First-principles data

| Formula | Space group | Case | Functional | Remark | Result |
|---|---|---|---|---|---|
| ErTiSi | P4/nmm | - | r2SCAN | - | shear modulus 61.9 GPa; Young's modulus 154 GPa; Poisson ratio 0.24; density 6.70 g/cm³; hydrostatic bulk modulus 98.5 GPa; universal anisotropy index 0.80 |
| C2N2Se3 | Pnma | - | r2SCAN+D3(BJ) | - | shear modulus (Hill average) 6.46 GPa; Young's modulus (Hill average) 16.50 GPa; Poisson's ratio (Hill average) 0.276 |
| orthorhombic VIr | - | - | PBEsol | - | phonon-limited resistivity at 300 K 20.8 μΩ cm |
| Cs2ReH9 | P-62m | - | r2SCAN | - | calculated least direct gap with spin-orbit coupling 5.22 eV |
| K2Be2O3 | P21/c | - | HSE06 | - | calculated least direct gap 5.30 eV; calculated band gap with spin-orbit coupling 5.10 eV |
| SiC | P3m1 | Al on C's site, site 1c at 2/3 1/3 0.95, in the growth that favours it most | r2SCAN with HSE06 band edges | - | formation energy with Fermi level at valence band top (charge +3) 4.41 eV; formation energy with Fermi level at valence band top (charge +1) 5.87 eV; formation energy with Fermi level at valence band top (charge 0) 7.32 eV; formation energy with Fermi level at valence band top (charge -1) 9.31 eV |
| Ge2Se3 | R-3m | - | r2SCAN+rVV10 | - | states at the Fermi level 0.44 per eV per atom |
| InSnVBr6 | P312 | - | r2SCAN+U+rVV10 | - | distance to the next valence band of its spin 0.46 eV |
| Y6PtBi2 | P-62m | - | r2SCAN+rVV10 | - | net spin moment (with spin-orbit coupling) 4.45 μB per formula unit |
| TbBi2O4Cl | P4/mmm | - | r2SCAN shifted to the HSE06 gap | 4f levels left out | calculated onset above band gap 0.53 eV; onset of direct absorption at 10 per μm 4.62 eV; direct absorption at 589 nm 0.00 per μm; efficiency of an ideal solar cell 0.5 μm thick by direct absorption 4.6 % |
| Cu3MnSe2S2 | C2 | - | r2SCAN | - | energy of formation -0.42 eV/atom |
| Ca2ZrTiGe2O10 | P-1 | at a temperature of 600 K | r2SCAN | - | frequency below which heat is carried (50%) 83 cm-1; frequency below which heat is carried (90%) 521 cm-1 |